Calculated properties

(221) monoclinic phosphorus surface [C2/m, no. 12]
functional: r2SCAN+rVV10
surface energy: 0.15 J/m²

L12 Fe3Ni [Pm-3m], (111) surface, 6.0 Å film
functional: optB86b-vdW
remark: doubtful: it includes the strain energy of another functional's geometry
surface energy: 2.57 J/m²

(100) tetragonal Rb₂CoF₄ surface [I4/mmm, no. 139], top layer Rb₂CoF₄, then Rb₂CoF₄
functional: r2SCAN+U
surface energy: 0.43 J/m²

(010) orthorhombic Zr₂S surface [Pnnm, no. 58]
functional: r2SCAN+rVV10
surface energy: 1.74 J/m²

CuAuGa2Al2 [P4mm], (101) surface
functional: r2SCAN
surface energy: 1.14 J/m²

(110) orthorhombic Sr₂ZnBi₂ surface [Ibam, no. 72], top layer Sr, then Bi
functional: r2SCAN+rVV10
surface energy: 0.64 J/m²

(100) cubic ZrPd₆Bi surface [Fm3̄m, no. 225]
functional: r2SCAN
surface energy: 1.37 J/m²

(0001) rhombohedral gold surface [R3̄m, no. 166], 7.1 Å film
functional: PBEsol
surface energy: 0.95 J/m²
observed: Au (Fm-3m): mean surface energy 1.35 J/m² (solid-vapor)